Computed values

With rVV10, we obtain for Zn₂Al₂S₂Se₃ in P-3m1, #164 an elastic constant C13 of 16.59 GPa, an elastic constant C33 of 62.71 GPa, an elastic constant C44 of 12.16 GPa and a Poisson's ratio (Hill average) of 0.287.

With PBEsol, we obtain for MgBeGe₂As₄ in I-4, #82 an elastic constant C13 of 49.04 GPa, an elastic constant C33 of 100.7 GPa, an elastic constant C44 of 44.79 GPa, a Poisson's ratio (Hill average) of 0.274, a longitudinal speed of sound in a polycrystal of 4.965 km/s and a transverse speed of sound in a polycrystal of 2.771 km/s.

Calculations on Ta₃In in P4/mmm, #123 with PBEsol yield an elastic constant C13 of 127.5 GPa, an elastic constant C33 of 217.0 GPa, an elastic constant C44 of 103.6 GPa, a Poisson's ratio (Hill average) of 0.296, a longitudinal speed of sound in a polycrystal of 4.319 km/s and a transverse speed of sound in a polycrystal of 2.323 km/s.

With HSE06+D3(BJ), we obtain for Nb₂MoVS₈ in P-6m2, #187 an elastic constant C13 of 11.63 GPa, an elastic constant C33 of 78.57 GPa, an elastic constant C44 of 18.27 GPa, a largest spin moment on one atom of 1.067 μB and a Poisson's ratio (Hill average) of 0.244.